Q: What does HSE06+D3 give for rhombohedral bismuth(III) iodide (R3̄)?
A: The magnetic moment is 0.00 μB per formula unit.

Task: estimate the r²SCAN result for Mg₂NbN₃ (R3c).
Answer: magnetic moment 0.00 μB per formula unit

Task: estimate the r2SCAN+rVV10 result for In2WN4 (I-42d).
Answer: magnetic moment 0.00 μB per formula unit

Q: What does MGGAC give for Mn₂IrB₂ (Cmmm) (remark: other calculations of this phase find no net moment)?
A: The magnetic moment is 6.88 μB per formula unit.